Simulation summary

r2SCAN meta-GGA run on monoclinic Pd5AuH4 [C2/m, monoclinic] finished: distance to the convex hull = 8 meV atom⁻¹, energy of cohesion = 3.43 eV per atom, density of states at the Fermi level = 0.23 per eV per atom, Sommerfeld constant without mass enhancement = 5.5 mJ/(mol K²), crystal density = 11.34 g/cm³, heat of formation with spin-orbit effects included = -0.099 eV per atom
r2SCAN meta-GGA run on orthorhombic Fe3Co [Imma, orthorhombic] finished: distance to the convex hull = 27 meV atom⁻¹, energy of cohesion = 4.78 eV per atom, density of states at the Fermi level = 0.34 per eV per atom, Sommerfeld constant without mass enhancement = 3.20 mJ/(mol K²), crystal density = 8.19 g/cm³
r2SCAN meta-GGA run on Hf2Ti4Sn3C3 [C2/c] finished: distance to the convex hull = 13 meV atom⁻¹, energy of cohesion = 6.14 eV per atom, density of states at the Fermi level = 0.42 per eV per atom, Sommerfeld constant without mass enhancement = 11.9 mJ/(mol K²), crystal density = 8.28 g/cm³, heat of formation with spin-orbit effects included = -0.798 eV per atom
r2SCAN meta-GGA run on cubic ScCoPtSn [F-43m, cubic] finished: distance to the convex hull = 127 meV atom⁻¹, energy of cohesion = 5.13 eV per atom, density of states at the Fermi level = 0.23 per eV per atom, Sommerfeld constant without mass enhancement = 2.12 mJ/(mol K²), crystal density = 10.42 g/cm³, heat of formation with spin-orbit effects included = -0.690 eV per atom
r2SCAN meta-GGA run on hexagonal LuAuIn [P-62m, hexagonal] finished: distance to the convex hull = 0.0 meV atom⁻¹, energy of cohesion = 4.18 eV per atom, density of states at the Fermi level = 0.30 per eV per atom, Sommerfeld constant without mass enhancement = 2.13 mJ/(mol K²), crystal density = 12.37 g/cm³, heat of formation with spin-orbit effects included = -0.826 eV per atom
r2SCAN meta-GGA run on monoclinic Sc6BiAs2Te3 [C2/m, monoclinic] finished: distance to the convex hull = 47 meV atom⁻¹, energy of cohesion = 4.61 eV per atom, density of states at the Fermi level = 0.39 per eV per atom, Sommerfeld constant without mass enhancement = 11.0 mJ/(mol K²), crystal density = 5.80 g/cm³, heat of formation with spin-orbit effects included = -1.347 eV per atom
r²SCAN+rVV10 run on orthorhombic YSe2S [Cmcm, orthorhombic] finished: distance to the convex hull = 0.0 meV atom⁻¹, energy of cohesion = 4.69 eV per atom, density of states at the Fermi level = 0.15 per eV per atom, Sommerfeld constant without mass enhancement = 1.36 mJ/(mol K²), crystal density = 5.29 g/cm³
r²SCAN+rVV10 run on monoclinic SrCaLa2Se4 [P2/m, monoclinic] finished: distance to the convex hull = 56 meV atom⁻¹, energy of cohesion = 5.19 eV per atom, density of states at the Fermi level = 0.43 per eV per atom, Sommerfeld constant without mass enhancement = 8.16 mJ/(mol K²), crystal density = 5.36 g/cm³
r2SCAN meta-GGA run on YBCO (Ba2YCu3O7) finished: distance to the convex hull = 9 meV atom⁻¹, energy of cohesion = 5.12 eV per atom, density of states at the Fermi level = 0.19 per eV per atom, Sommerfeld constant without mass enhancement = 6.0 mJ/(mol K²), crystal density = 6.43 g/cm³; vs expt.: Sommerfeld coefficient = 17.9 mJ/(mol K²) (normal state, above Tc; optimal oxygen content, O7-δ), density = 6.37 g/cm³ (theoretical density of ideal crystal)
r2SCAN meta-GGA run on orthorhombic Nd2Ni7P4 [Pmn21, orthorhombic] finished: distance to the convex hull = 0.0 meV atom⁻¹, density of states at the Fermi level = 0.58 per eV per atom, Sommerfeld constant without mass enhancement = 17.8 mJ/(mol K²), crystal density = 7.65 g/cm³
r2SCAN meta-GGA run on monoclinic U3Hf2ZrN6 [C2/m, monoclinic] finished: distance to the convex hull = 1 meV atom⁻¹, energy of cohesion = 7.08 eV per atom, density of states at the Fermi level = 0.35 per eV per atom, Sommerfeld constant without mass enhancement = 10.0 mJ/(mol K²), crystal density = 13.09 g/cm³, heat of formation with spin-orbit effects included = -1.796 eV per atom
r2SCAN meta-GGA run on rhombohedral AgPtO3 [R-3, rhombohedral] finished: distance to the convex hull = 64 meV atom⁻¹, energy of cohesion = 3.81 eV per atom, density of states at the Fermi level = 0.51 per eV per atom, Sommerfeld constant without mass enhancement = 5.95 mJ/(mol K²), crystal density = 9.22 g/cm³, heat of formation with spin-orbit effects included = -0.422 eV per atom
r²SCAN+rVV10 run on orthorhombic Ag3BiTe4 [Pmn21, orthorhombic] finished: distance to the convex hull = 148 meV atom⁻¹, energy of cohesion = 2.74 eV per atom, density of states at the Fermi level = 0.65 per eV per atom, Sommerfeld constant without mass enhancement = 12.32 mJ/(mol K²), crystal density = 6.51 g/cm³, heat of formation with spin-orbit effects included = 0.027 eV per atom
r2SCAN meta-GGA run on HfZrGa2 [I-4m2] finished: distance to the convex hull = 0.0 meV atom⁻¹, energy of cohesion = 5.10 eV per atom, density of states at the Fermi level = 0.43 per eV per atom, Sommerfeld constant without mass enhancement = 4.08 mJ/(mol K²), crystal density = 9.03 g/cm³, heat of formation with spin-orbit effects included = -0.664 eV per atom
r2SCAN meta-GGA run on orthorhombic TaW [Imma, orthorhombic] finished: distance to the convex hull = 0.0 meV atom⁻¹, energy of cohesion = 8.07 eV per atom, density of states at the Fermi level = 0.68 per eV per atom, Sommerfeld constant without mass enhancement = 3.18 mJ/(mol K²), crystal density = 17.99 g/cm³, heat of formation with spin-orbit effects included = -0.104 eV per atom
r2SCAN meta-GGA run on MnRuPtAl [F-43m] finished: distance to the convex hull = 45 meV atom⁻¹, energy of cohesion = 5.42 eV per atom, density of states at the Fermi level = 0.33 per eV per atom, Sommerfeld constant without mass enhancement = 3.08 mJ/(mol K²), crystal density = 11.3 g/cm³, heat of formation with spin-orbit effects included = -0.709 eV per atom
r2SCAN meta-GGA run on tetragonal La2RhIrGa [P4/nmm, tetragonal] finished: distance to the convex hull = 42 meV atom⁻¹, energy of cohesion = 5.46 eV per atom, density of states at the Fermi level = 0.42 per eV per atom, Sommerfeld constant without mass enhancement = 4.90 mJ/(mol K²), crystal density = 8.80 g/cm³, heat of formation with spin-orbit effects included = -0.787 eV per atom
r2SCAN meta-GGA run on tetragonal Y2CuGa12 [P4/nbm, tetragonal] finished: distance to the convex hull = 2 meV atom⁻¹, energy of cohesion = 3.42 eV per atom, density of states at the Fermi level = 0.19 per eV per atom, Sommerfeld constant without mass enhancement = 6.6 mJ/(mol K²), crystal density = 6.52 g/cm³
r2SCAN meta-GGA run on orthorhombic MnPt3Al2 [Imma, orthorhombic] finished: distance to the convex hull = 38 meV atom⁻¹, energy of cohesion = 5.53 eV per atom, density of states at the Fermi level = 0.30 per eV per atom, Sommerfeld constant without mass enhancement = 4.26 mJ/(mol K²), crystal density = 13.3 g/cm³, heat of formation with spin-orbit effects included = -0.929 eV per atom
r2SCAN meta-GGA run on orthorhombic Fe2Rh3Pt3 [Pmmm, orthorhombic] finished: distance to the convex hull = 0.0 meV atom⁻¹, energy of cohesion = 5.58 eV per atom, density of states at the Fermi level = 0.57 per eV per atom, Sommerfeld constant without mass enhancement = 10.72 mJ/(mol K²), crystal density = 14.84 g/cm³, heat of formation with spin-orbit effects included = -0.237 eV per atom
r2SCAN meta-GGA run on tetragonal LaY4Mg [P4/mmm, tetragonal] finished: distance to the convex hull = 24 meV atom⁻¹, energy of cohesion = 3.71 eV per atom, density of states at the Fermi level = 0.93 per eV per atom, Sommerfeld constant without mass enhancement = 13.14 mJ/(mol K²), crystal density = 4.43 g/cm³
r2SCAN meta-GGA run on Sr3Ga4 [Immm] finished: distance to the convex hull = 13 meV atom⁻¹, energy of cohesion = 2.92 eV per atom, density of states at the Fermi level = 0.59 per eV per atom, Sommerfeld constant without mass enhancement = 9.80 mJ/(mol K²), crystal density = 4.46 g/cm³
r2SCAN meta-GGA run on tetragonal W4Cr5 [I4/mmm, tetragonal] finished: distance to the convex hull = 160 meV atom⁻¹, energy of cohesion = 5.32 eV per atom, density of states at the Fermi level = 0.27 per eV per atom, Sommerfeld constant without mass enhancement = 5.76 mJ/(mol K²), crystal density = 13.02 g/cm³, heat of formation with spin-orbit effects included = 0.168 eV per atom
r2SCAN meta-GGA run on orthorhombic La6Ge2Si [Immm, orthorhombic] finished: distance to the convex hull = 96 meV atom⁻¹, energy of cohesion = 4.62 eV per atom, density of states at the Fermi level = 0.74 per eV per atom, Sommerfeld constant without mass enhancement = 15.57 mJ/(mol K²), crystal density = 6.19 g/cm³